Calculated properties

Q: What does GGA-PBEsol give for Hf1 Pd1 Ta1 Ti1 (P4mm, tetragonal)?
A: The unit-cell volume is 68.84 Å³ and the number of atoms in the cell is 4.

Q: What does r2SCAN meta-GGA give for LuYCo4 (F-43m)?
A: The volume of the unit cell is 359.5 Å³, the number of atoms in the cell is 24 and the volume per atom is 14.98 Å³.

Task: estimate the r2SCAN meta-GGA result for B1 Nb3 Pt3 Ti2 (P63/mcm, hexagonal).
Answer: cell volume 276.5 Å³ and number of formula units Z 2

Task: estimate the r2SCAN meta-GGA result for Au1 Ca2 Pd3 (R-3m, rhombohedral).
Answer: volume of the conventional unit cell (hexagonal axes) 348.3 Å³ and number of atoms in the cell 18

Q: What does Stillinger-Weber (force field) give for S4 Se1 Zn5 (R3m, rhombohedral)?
A: The volume of the unit cell (hexagonal axes, 30 atoms) is 613.0 Å³.

Task: estimate the DFT-LDA result for Al4 Ga1 In1 P2 Sb4 (Cm, monoclinic).
Answer: unit-cell volume (Z = 2) 624.4 Å³

Task: estimate the r²SCAN+U result for Li4Ni3O3F4 (I4/mmm).
Answer: volume of the conventional unit cell 242.2 Å³ and number of formula units Z 2

Q: What does r²SCAN+rVV10 give for Br1 Sb2 Te1 (R-3m, rhombohedral)?
A: The unit cell volume (hexagonal axes) is 810.5 Å³ and the number of formula units Z is 6.

Q: What does r2SCAN meta-GGA give for TbPt2Ge2 (P4/nmm)?
A: The unit cell volume is 184.2 Å³ and the number of formula units Z is 2.

Task: estimate the r2SCAN meta-GGA result for Ag6TeO12 (R-3).
Answer: cell volume (hexagonal axes) 700.5 Å³ and number of formula units Z 3

Q: What does r²SCAN+rVV10 give for Hf4 S3 Se5 (Pm, monoclinic)?
A: The unit-cell volume (12 atoms) is 294.8 Å³.

Task: estimate the r2SCAN meta-GGA result for scheelite-type LaAsO4.
Answer: volume of the conventional unit cell 319.9 Å³ and number of atoms in the cell 24

Task: estimate the r²SCAN+D3(BJ) result for Se1 Te2 (P63mc, hexagonal).
Answer: volume of the conventional unit cell 182.2 Å³, number of atoms in the cell 6 and volume per atom 30.37 Å³

Task: estimate the r2SCAN meta-GGA result for Li1 Mo1 O4 Tl1 (Cm, monoclinic).
Answer: unit cell volume 250.3 Å³, number of formula units Z 2 and volume per atom 17.88 Å³

Q: What does r2SCAN meta-GGA give for Ge3 Mg1 Mn4 (Cmmm, orthorhombic)?
A: The volume of the conventional unit cell (Z = 2) is 250.4 Å³.

Q: What does r2SCAN meta-GGA give for Gd2 Mo1 O6 (C2/c, monoclinic)?
A: The cell volume is 952.6 Å³, the number of formula units Z is 8 and the volume per atom is 13.23 Å³.